crystal	case	theory	result
sphalerite zinc selenide	titanium incorporated on the zinc sublattice (TiZn)	DD-RSH-CAM	relaxation energy (hole capture at charge 0) 0.35 eV; mean phonon energy (hole capture at charge 0) 26 meV
4H-silicon carbide	molybdenum interstitial defect (Mo_i)	r²SCAN with HSE06 band edges	relaxation energy (hole capture at charge 0) 0.38 eV; mean phonon energy (hole capture at charge 0) 79 meV; lower bound on the Huang Rhys factor (hole capture at charge 0) 4.9; classical barrier to nonradiative capture (hole capture at charge 0) 1.68 eV; emission peak if radiative (hole capture at charge 0) 1.61 eV; emission width at 300 K (hole capture at charge 0) 0.43 eV